DFT results

At the r2SCAN meta-GGA level, Sc4Pd2Ag (R-3m) shows an energy above hull of 84 meV/atom, a cohesive energy of 4.42 eV/atom, a states at Fermi level of 0.74 per eV per atom, an unenhanced Sommerfeld coefficient of 12.18 mJ/(mol K²) and a density of 5.87 g/cm³.
According to r2SCAN meta-GGA, Ti4C3S (P63/mmc) has an energy above hull of 11 meV/atom, a cohesive energy of 6.76 eV/atom, a states at Fermi level of 0.20 per eV per atom, an unenhanced Sommerfeld coefficient of 3.68 mJ/(mol K²) and a density of 4.77 g/cm³.
At the r2SCAN meta-GGA level, U2SnN2 (I4/mmm) shows an energy above hull of 0.0 meV/atom, a cohesive energy of 6.07 eV/atom, a states at Fermi level of 0.90 per eV per atom, an unenhanced Sommerfeld coefficient of 10.55 mJ/(mol K²), a density of 10.7 g/cm³ and a formation energy with spin-orbit coupling of -1.374 eV/atom.
According to r2SCAN meta-GGA, Li4NiCuGa2 (P-4m2) has an energy above hull of 10 meV/atom, a cohesive energy of 2.82 eV/atom, a states at Fermi level of 0.35 per eV per atom, an unenhanced Sommerfeld coefficient of 6.64 mJ/(mol K²) and a density of 4.69 g/cm³.
According to r2SCAN meta-GGA, GdCrB4 (Pbam) has an energy above hull of 0.0 meV/atom, a cohesive energy of 6.03 eV/atom, a states at Fermi level of 0.05 per eV per atom, an unenhanced Sommerfeld coefficient of 0.72 mJ/(mol K²) and a density of 6.98 g/cm³.
At the r2SCAN meta-GGA level, BaFe2P2 (I4/mmm) shows an energy above hull of 0.0 meV/atom, a cohesive energy of 4.44 eV/atom, a states at Fermi level of 0.13 per eV per atom, an unenhanced Sommerfeld coefficient of 1.50 mJ/(mol K²) and a density of 5.35 g/cm³.
At the r2SCAN+U level, LiEuUF8 (I-4) shows an energy above hull of 46 meV/atom, a states at Fermi level of 0.93 per eV per atom, an unenhanced Sommerfeld coefficient of 24.2 mJ/(mol K²), a density of 5.82 g/cm³ and a states at Fermi level with spin-orbit coupling of 0.95 per eV per atom.
According to r2SCAN meta-GGA, Ca3Ga4Si2 (C2/m) has an energy above hull of 0.0 meV/atom, a cohesive energy of 3.56 eV/atom, a states at Fermi level of 0.26 per eV per atom, an unenhanced Sommerfeld coefficient of 5.49 mJ/(mol K²) and a density of 3.83 g/cm³.
According to r2SCAN meta-GGA, ordered Sc3In0.75Ga0.25 (P4/mmm) has an energy above hull of 29 meV/atom, a cohesive energy of 4.01 eV/atom, a states at Fermi level of 0.62 per eV per atom, an unenhanced Sommerfeld coefficient of 5.84 mJ/(mol K²) and a density of 4.37 g/cm³.
At the r2SCAN meta-GGA level, HfZnIn (P63/mmc) shows an energy above hull of 50 meV/atom, a cohesive energy of 3.63 eV/atom, a states at Fermi level of 0.31 per eV per atom, an unenhanced Sommerfeld coefficient of 2.19 mJ/(mol K²), a density of 10.47 g/cm³ and a formation energy with spin-orbit coupling of -0.223 eV/atom.
At the r2SCAN meta-GGA level, ZrSnSb (Fddd) shows an energy above hull of 120 meV/atom, a cohesive energy of 4.26 eV/atom, a states at Fermi level of 0.48 per eV per atom, an unenhanced Sommerfeld coefficient of 3.36 mJ/(mol K²), a density of 7.41 g/cm³ and a formation energy with spin-orbit coupling of -0.428 eV/atom.
According to r2SCAN meta-GGA, Ti2NiSi2 (P4/mbm) has an energy above hull of 75 meV/atom, a cohesive energy of 5.43 eV/atom, a states at Fermi level of 0.51 per eV per atom, an unenhanced Sommerfeld coefficient of 6.00 mJ/(mol K²) and a density of 5.09 g/cm³.
At the r2SCAN meta-GGA level, AuZn5 (P-62m) shows an energy above hull of 1 meV/atom, a cohesive energy of 1.92 eV/atom, a states at Fermi level of 0.15 per eV per atom, an unenhanced Sommerfeld coefficient of 2.10 mJ/(mol K²), a density of 9.99 g/cm³ and a formation energy with spin-orbit coupling of -0.127 eV/atom.
According to r2SCAN meta-GGA, SrPd2In3 (C2/m) has an energy above hull of 37 meV/atom, a cohesive energy of 3.49 eV/atom, a states at Fermi level of 0.41 per eV per atom, an unenhanced Sommerfeld coefficient of 5.76 mJ/(mol K²) and a density of 7.67 g/cm³.
At the r2SCAN meta-GGA level, LaWN3 (P4mm) shows an energy above hull of 18 meV/atom, a cohesive energy of 6.45 eV/atom, a states at Fermi level of 0.06 per eV per atom, an unenhanced Sommerfeld coefficient of 0.70 mJ/(mol K²), a density of 9.01 g/cm³ and a formation energy with spin-orbit coupling of -1.191 eV/atom.
At the r2SCAN meta-GGA level, YbIr3B2 (P6/mmm) shows an energy above hull of 0.0 meV/atom, a cohesive energy of 6.66 eV/atom, a states at Fermi level of 0.76 per eV per atom, an unenhanced Sommerfeld coefficient of 10.74 mJ/(mol K²), a density of 16.13 g/cm³ and a formation energy with spin-orbit coupling of -0.686 eV/atom.
At the r2SCAN meta-GGA level, RhCuGe (P4/nmm) shows an energy above hull of 55 meV/atom, a cohesive energy of 4.72 eV/atom, a states at Fermi level of 0.14 per eV per atom, an unenhanced Sommerfeld coefficient of 0.99 mJ/(mol K²) and a density of 9.85 g/cm³.
According to r2SCAN meta-GGA, RuRh2Pt3 (P21/m) has an energy above hull of 29 meV/atom, a cohesive energy of 5.71 eV/atom, a states at Fermi level of 1.26 per eV per atom, an unenhanced Sommerfeld coefficient of 17.88 mJ/(mol K²), a density of 17.06 g/cm³ and a formation energy with spin-orbit coupling of -0.010 eV/atom.
According to r2SCAN meta-GGA, CoNi2Al3 (P4/mmm) has an energy above hull of 7 meV/atom, a cohesive energy of 4.76 eV/atom, a states at Fermi level of 0.34 per eV per atom, an unenhanced Sommerfeld coefficient of 4.86 mJ/(mol K²) and a density of 6.11 g/cm³.
According to r2SCAN meta-GGA, CeOsGeH2 (Cmcm) has an energy above hull of 28 meV/atom, a cohesive energy of 4.66 eV/atom, a states at Fermi level of 0.44 per eV per atom, an unenhanced Sommerfeld coefficient of 5.25 mJ/(mol K²), a density of 10.43 g/cm³ and a formation energy with spin-orbit coupling of -0.521 eV/atom.
According to r2SCAN meta-GGA, TiTaB4 (I-4m2) has an energy above hull of 23 meV/atom, a cohesive energy of 7.15 eV/atom, a states at Fermi level of 0.21 per eV per atom, an unenhanced Sommerfeld coefficient of 3.06 mJ/(mol K²), a density of 8.57 g/cm³ and a formation energy with spin-orbit coupling of -0.916 eV/atom.
According to r2SCAN meta-GGA, Ti5CuSb3 (P63/mcm) has an energy above hull of 0.0 meV/atom, a cohesive energy of 4.43 eV/atom, a states at Fermi level of 0.53 per eV per atom, an unenhanced Sommerfeld coefficient of 11.25 mJ/(mol K²), a density of 7.05 g/cm³ and a formation energy with spin-orbit coupling of -0.546 eV/atom.
At the r2SCAN meta-GGA level, Sc6AlSn (P4/mmm) shows an energy above hull of 25 meV/atom, a cohesive energy of 4.25 eV/atom, a states at Fermi level of 0.81 per eV per atom, an unenhanced Sommerfeld coefficient of 15.36 mJ/(mol K²), a density of 3.83 g/cm³ and a formation energy with spin-orbit coupling of -0.378 eV/atom.
At the r2SCAN meta-GGA level, La8RuZn2 (C2/m) shows an energy above hull of 60 meV/atom, a cohesive energy of 3.88 eV/atom, a states at Fermi level of 1.10 per eV per atom, an unenhanced Sommerfeld coefficient of 28.6 mJ/(mol K²) and a density of 6.55 g/cm³.
At the r2SCAN meta-GGA level, Ta3B2P (P63/mmc) shows an energy above hull of 80 meV/atom, a cohesive energy of 7.46 eV/atom, a states at Fermi level of 0.19 per eV per atom, an unenhanced Sommerfeld coefficient of 2.70 mJ/(mol K²), a density of 12.37 g/cm³ and a formation energy with spin-orbit coupling of -0.854 eV/atom.
According to r2SCAN meta-GGA, Rh4AuZnGa2 (P4/mmm) has an energy above hull of 109 meV/atom, a cohesive energy of 4.47 eV/atom, a states at Fermi level of 0.79 per eV per atom, an unenhanced Sommerfeld coefficient of 14.80 mJ/(mol K²), a density of 11.99 g/cm³ and a formation energy with spin-orbit coupling of -0.435 eV/atom.
According to r2SCAN meta-GGA, Pt4Si (I4/m) has an energy above hull of 114 meV/atom, a cohesive energy of 5.85 eV/atom, a states at Fermi level of 0.47 per eV per atom, an unenhanced Sommerfeld coefficient of 5.60 mJ/(mol K²), a density of 18.1 g/cm³ and a formation energy with spin-orbit coupling of -0.334 eV/atom.
At the r2SCAN meta-GGA level, ScFeSi2 (Cmce) shows an energy above hull of 32 meV/atom, a cohesive energy of 5.08 eV/atom, a states at Fermi level of 0.40 per eV per atom, an unenhanced Sommerfeld coefficient of 3.72 mJ/(mol K²) and a density of 4.63 g/cm³. Experiment gives ScFeSi2 (Cmce) a density of 4.52 g/cm³ (X-ray density, X-ray diffraction).
According to r2SCAN meta-GGA, Cu3Ag (C2/m) has an energy above hull of 86 meV/atom, a cohesive energy of 3.55 eV/atom, a states at Fermi level of 0.28 per eV per atom, an unenhanced Sommerfeld coefficient of 2.64 mJ/(mol K²) and a density of 9.55 g/cm³.
At the r2SCAN meta-GGA level, Mg9AgIn2 (P4/mmm) shows an energy above hull of 24 meV/atom, a cohesive energy of 2.02 eV/atom, a states at Fermi level of 0.39 per eV per atom, an unenhanced Sommerfeld coefficient of 11.0 mJ/(mol K²) and a density of 3.59 g/cm³.
At the r2SCAN meta-GGA level, Ca3ScSe4 (Cmmm) shows an energy above hull of 49 meV/atom, a cohesive energy of 4.70 eV/atom, a states at Fermi level of 0.31 per eV per atom, an unenhanced Sommerfeld coefficient of 5.84 mJ/(mol K²) and a density of 4.10 g/cm³.
At the r2SCAN meta-GGA level, Mg2Pd3Sb (P-3m1) shows an energy above hull of 15 meV/atom, a cohesive energy of 3.70 eV/atom, a states at Fermi level of 0.34 per eV per atom, an unenhanced Sommerfeld coefficient of 4.74 mJ/(mol K²), a density of 8.18 g/cm³ and a formation energy with spin-orbit coupling of -0.644 eV/atom.